{"formula": "Al2C2Cr3Ta", "sg": "P3m1", "xc": "r2SCAN meta-GGA", "tantalum 5d density of states at the Fermi energy per eV per tantalum atom": 0.47, "chromium 3d density of states at the Fermi energy per eV per chromium atom": 0.99, "aluminum 3p density of states at the Fermi energy per eV per aluminum atom": 0.12, "carbon 2p density of states at the Fermi energy per eV per carbon atom": 0.11}
{"formula": "As2La2Rh5", "sg": "P4/mmm", "xc": "r2SCAN meta-GGA", "lanthanum 5d density of states at the Fermi energy per eV per lanthanum atom": 0.20, "lanthanum 4f density of states at the Fermi energy per eV per lanthanum atom": 0.032, "rhodium 4d density of states at the Fermi energy per eV per rhodium atom": 0.27, "arsenic 4s density of states at the Fermi energy per eV per arsenic atom": 0.024, "arsenic 4p density of states at the Fermi energy per eV per arsenic atom": 0.15}
{"formula": "Au5Bi6", "sg": "C2/m", "xc": "r²SCAN+rVV10", "gold 5d density of states at the Fermi energy per eV per gold atom": 0.086, "bismuth 6s density of states at the Fermi energy per eV per bismuth atom": 0.024, "bismuth 6p density of states at the Fermi energy per eV per bismuth atom": 0.51}
{"formula": "Sc3Sn", "sg": "Pmmn", "xc": "r2SCAN meta-GGA", "scandium 3d density of states at the Fermi energy per eV per scandium atom": 0.49, "tin 5s density of states at the Fermi energy per eV per tin atom": 0.005, "tin 5p density of states at the Fermi energy per eV per tin atom": 0.094}